Computed values

SnPd3Mg2 (C2/m)
functional: PBEsol
unit cell volume: 193.9 Å³
number of atoms in the cell: 12